Computed values

When AgCuReCl₆ (space group No. 4) is calculated with HSE, the calculated band gap is 2.27 eV. When Ta₂Co₂GaSb (space group No. 26) is calculated with HSE, the calculated band gap is 0.00 eV. When KCe₂Te₄Se₂ (space group No. 12) is calculated with HSE, the calculated band gap is 0.00 eV. We ran HSE on Li3InAs2 (space group Ibam) and found that its calculated band gap is 0.86 eV. We ran HSE on Ba₂CaC₆O₆N₆ (space group No. 148) and found that its calculated band gap is 6.03 eV. We ran HSE on Ag₂InAsS₄ (space group No. 39) (remark: doubtful: the cells may differ in a second way, such as a distortion that only some of them made, so their differences needn't come from the stated change) and found that its calculated band gap is 2.33 eV. We ran LDA on C7H9NO2S (space group P1) and found that its calculated band gap is 3.98 eV. When CrP₂ (space group No. 194) is calculated with r2SCAN0, the calculated band gap is 1.49 eV.